Simulation summary

Task: estimate the r2SCAN+rVV10 result for a Ga(010) contact to ML InSe.
Answer: unrelaxed work of adhesion 0.408 J/m^2, interlayer distance 2.793 Å, WF of the contact 4.718 eV and E_vac(with sheet) − E_vac(without sheet) -0.322 eV